SnCoAu₂ [F4̄3m, #216] by DFT (PBEsol) (remark: another spin order may be lower) => net moment 1.15 μB/formula unit
CaIn2Sb2 [P63/mmc] by r2SCAN+rVV10 => magnetic moment 0.00 μB/formula unit